Compound; Space group; Theory; Result
scandium molybdenum oxide Sc6MoO12; R-3; r2SCAN; "ρ_calc 4.31 g/cc; energy relative to competing phases 9 meV atom⁻¹; crystal binding energy relative to isolated atoms 6.86 eV/atom"
potassium copper chloride K2CuCl4; P42/mnm; r²SCAN+U; "ρ_calc 2.28 g/cc; energy relative to competing phases 31 meV atom⁻¹"
Be3SiAs2Te2; Pmma; r²SCAN+rVV10; "ρ_calc 4.64 g/cc; energy relative to competing phases 49 meV atom⁻¹; crystal binding energy relative to isolated atoms 3.78 eV/atom"
CaMg5Au intermetallic; Cmcm; r2SCAN; "ρ_calc 3.65 g/cc; energy relative to competing phases 12 meV atom⁻¹; crystal binding energy relative to isolated atoms 2.30 eV/atom; DOS(EF) 0.43 per eV per atom"
cadmium scandium oxide Cd2Sc2O5; P-3; r2SCAN; "ρ_calc 5.85 g/cc; energy relative to competing phases 95 meV atom⁻¹; crystal binding energy relative to isolated atoms 5.32 eV/atom"
6H-perovskite Ba3TmRu2O9; -; r2SCAN; "ρ_calc 7.15 g/cc; energy relative to competing phases -3 meV atom⁻¹"
barium lead titanium oxide Ba2PbTiO6; Pmc21; r2SCAN; "ρ_calc 7.16 g/cc; energy relative to competing phases 13 meV atom⁻¹; crystal binding energy relative to isolated atoms 5.51 eV/atom"
AgCd2BS4; I-42m; r2SCAN; "ρ_calc 4.75 g/cc; energy relative to competing phases 29 meV atom⁻¹; crystal binding energy relative to isolated atoms 3.44 eV/atom"
lanthanum platinum germanide LaPtGe2; Immm; r2SCAN; "ρ_calc 9.53 g/cc; energy relative to competing phases 20 meV atom⁻¹; crystal binding energy relative to isolated atoms 5.33 eV/atom; DOS(EF) 0.31 per eV per atom"
Sr3Po2Br2; R-3m; r²SCAN+rVV10; "ρ_calc 5.40 g/cc; energy relative to competing phases 19 meV atom⁻¹; crystal binding energy relative to isolated atoms 3.98 eV/atom"
Sm5Bi6; P4/nmm; r²SCAN+rVV10; "ρ_calc 9.39 g/cc; energy relative to competing phases 39 meV atom⁻¹; DOS(EF) 0.32 per eV per atom"
Rb3DySc2O6; P63/mcm; HSE06; "ρ_calc 5.43 g/cc; energy relative to competing phases 21 meV atom⁻¹"